Calculated properties

* LaAlO3 (lanthanum aluminate) [#74], at T = 600 K: r²SCAN κ_lat 5.6 W/(m·K), kL (no isotope scattering) 5.6 W/(m·K), lattice contribution to the thermal conductivity with 100 nm grains 5.2 W/(m·K), lattice component of thermal diffusivity 1.6 mm²/s, constant-volume volumetric heat capacity ρc_v 3.50 MJ/(m³ K), heat-capacity-weighted anharmonic phonon linewidth as a percentage of frequency 4.7
* AgO8Ta3 [#72], at T = 300 K: r²SCAN lattice thermal conductivity along the a axis 3.5 W/(m·K), b-axis lattice thermal conductivity 2.7 W/(m·K), lattice thermal conductivity κl in the c direction 2.8 W/(m·K)
* Ba2Bi2Sr [#164], at T = 600 K: r2SCAN+rVV10 lattice thermal conductivity along the a axis 0.45 W/(m·K), b-axis lattice thermal conductivity 0.45 W/(m·K), lattice thermal conductivity κl in the c direction 0.54 W/(m·K)
* CoF6FrNi [#74], at T = 300 K: r2SCAN+U κ_lat 1.5 W/(m·K), kL (no isotope scattering) 1.5 W/(m·K), lattice contribution to the thermal conductivity with 100 nm grains 1.4 W/(m·K), lattice component of thermal diffusivity 0.66 mm²/s, constant-volume volumetric heat capacity ρc_v 2.33 MJ/(m³ K), heat-capacity-weighted anharmonic phonon linewidth as a percentage of frequency 4.2
* CoMn5O12 [#12], at T = 600 K: r2SCAN+U+rVV10 lattice thermal conductivity along the a axis 64 W/(m·K), b-axis lattice thermal conductivity 58 W/(m·K), lattice thermal conductivity κl in the c direction 4.0 W/(m·K)
* AlIn2P3 [#119], at T = 600 K: r²SCAN lattice thermal conductivity along the a axis 16 W/(m·K), b-axis lattice thermal conductivity 16 W/(m·K), lattice thermal conductivity κl in the c direction 11 W/(m·K)
* Cu2GeHgSe3Te [#8], at T = 300 K: r2SCAN+rVV10 lattice thermal conductivity along the a axis 1.7 W/(m·K), b-axis lattice thermal conductivity 1.7 W/(m·K), lattice thermal conductivity κl in the c direction 1.5 W/(m·K)
* CaO5Ti2 [#59], at T = 600 K: r²SCAN κ_lat 3.4 W/(m·K), kL (no isotope scattering) 3.4 W/(m·K), lattice contribution to the thermal conductivity with 100 nm grains 3.1 W/(m·K), lattice component of thermal diffusivity 1.1 mm²/s, constant-volume volumetric heat capacity ρc_v 2.96 MJ/(m³ K), heat-capacity-weighted anharmonic phonon linewidth as a percentage of frequency 4.1
* MgO2Zn [#166], at T = 300 K: r²SCAN lattice thermal conductivity along the a axis 12 W/(m·K), b-axis lattice thermal conductivity 12 W/(m·K), lattice thermal conductivity κl in the c direction 9.7 W/(m·K)
* antiperovskite OSnSr3, at T = 600 K: r2SCAN+rVV10 κ_lat 1.8 W/(m·K), kL (no isotope scattering) 1.8 W/(m·K), lattice contribution to the thermal conductivity with 100 nm grains 1.6 W/(m·K), lattice component of thermal diffusivity 1.2 mm²/s, constant-volume volumetric heat capacity ρc_v 1.52 MJ/(m³ K), heat-capacity-weighted anharmonic phonon linewidth as a percentage of frequency 5.9
* Zn2TeSe [P3m1], at 300 K: r2SCAN+rVV10 lattice thermal conductivity along the a axis 12 W/(m·K), b-axis lattice thermal conductivity 12 W/(m·K), lattice thermal conductivity κl in the c direction 11 W/(m·K)
* α-praseodymium metaborate, at T = 600 K: r²SCAN κ_lat 3.6 W/(m·K), kL (no isotope scattering) 3.7 W/(m·K), lattice contribution to the thermal conductivity with 100 nm grains 3.3 W/(m·K), lattice component of thermal diffusivity 1.1 mm²/s, constant-volume volumetric heat capacity ρc_v 3.26 MJ/(m³ K), heat-capacity-weighted anharmonic phonon linewidth as a percentage of frequency 3.5
* Cd2KP2Rb [#164], at T = 300 K: r2SCAN+rVV10 lattice thermal conductivity along the a axis 2.6 W/(m·K), b-axis lattice thermal conductivity 2.6 W/(m·K), lattice thermal conductivity κl in the c direction 0.93 W/(m·K)
* O4TaV [#13], at T = 600 K: r2SCAN+U lattice thermal conductivity along the a axis 5.7 W/(m·K), b-axis lattice thermal conductivity 4.4 W/(m·K), lattice thermal conductivity κl in the c direction 7.1 W/(m·K)
* CsMgCl3 (cesium magnesium chloride) [#194], at T = 300 K: r2SCAN+rVV10 κ_lat 1.8 W/(m·K), kL (no isotope scattering) 1.8 W/(m·K), lattice contribution to the thermal conductivity with 100 nm grains 1.6 W/(m·K), lattice component of thermal diffusivity 1.3 mm²/s, constant-volume volumetric heat capacity ρc_v 1.42 MJ/(m³ K), heat-capacity-weighted anharmonic phonon linewidth as a percentage of frequency 4.4
* Y2CoTiO6 [P21/c], at 300 K: r2SCAN+U lattice thermal conductivity along the a axis 4.9 W/(m·K), b-axis lattice thermal conductivity 4.8 W/(m·K), lattice thermal conductivity κl in the c direction 4.4 W/(m·K)
* half-Heusler FeTeTi, at T = 300 K: r²SCAN κ_lat 24 W/(m·K), kL (no isotope scattering) 26 W/(m·K), lattice contribution to the thermal conductivity with 100 nm grains 14 W/(m·K), lattice component of thermal diffusivity 11 mm²/s, constant-volume volumetric heat capacity ρc_v 2.26 MJ/(m³ K), heat-capacity-weighted anharmonic phonon linewidth as a percentage of frequency 0.42
* CaBi2O6 [P-31m], at 600 K: r²SCAN κ_lat 3.3 W/(m·K), kL (no isotope scattering) 3.3 W/(m·K), lattice contribution to the thermal conductivity with 100 nm grains 2.6 W/(m·K), lattice component of thermal diffusivity 1.2 mm²/s, constant-volume volumetric heat capacity ρc_v 2.64 MJ/(m³ K), heat-capacity-weighted anharmonic phonon linewidth as a percentage of frequency 3.4
* KNaNbO5Pr [#129], at T = 300 K: r²SCAN lattice thermal conductivity along the a axis 3.4 W/(m·K), b-axis lattice thermal conductivity 3.4 W/(m·K), lattice thermal conductivity κl in the c direction 2.2 W/(m·K)
* MgNa2Sn [#194], at T = 300 K: r²SCAN κ_lat 2.4 W/(m·K), kL (no isotope scattering) 2.4 W/(m·K), lattice contribution to the thermal conductivity with 100 nm grains 1.8 W/(m·K), lattice component of thermal diffusivity 1.7 mm²/s, constant-volume volumetric heat capacity ρc_v 1.44 MJ/(m³ K), heat-capacity-weighted anharmonic phonon linewidth as a percentage of frequency 2.9
* CdO (cadmium oxide) [#160], at T = 300 K: r²SCAN κ_lat 11 W/(m·K), kL (no isotope scattering) 12 W/(m·K), lattice contribution to the thermal conductivity with 100 nm grains 7.8 W/(m·K), lattice component of thermal diffusivity 5.2 mm²/s, constant-volume volumetric heat capacity ρc_v 2.17 MJ/(m³ K), heat-capacity-weighted anharmonic phonon linewidth as a percentage of frequency 1.2
* BiSe2 [C2/m], at 300 K: r2SCAN+rVV10 lattice thermal conductivity along the a axis 1.1 W/(m·K), b-axis lattice thermal conductivity 2.3 W/(m·K), lattice thermal conductivity κl in the c direction 1.3 W/(m·K)
* BaSrRhO3 [C2/m], at 600 K: r²SCAN (remark: metallic, and in good metals electrons carry most of the heat; the lattice part leaves out scattering by electrons, so may be too high) lattice thermal conductivity along the a axis 2.3 W/(m·K), b-axis lattice thermal conductivity 3.5 W/(m·K), lattice thermal conductivity κl in the c direction 1.9 W/(m·K)
* La2Zn2SbAsO2 [P4mm], at 600 K: r²SCAN lattice thermal conductivity along the a axis 2.7 W/(m·K), b-axis lattice thermal conductivity 2.7 W/(m·K), lattice thermal conductivity κl in the c direction 1.1 W/(m·K)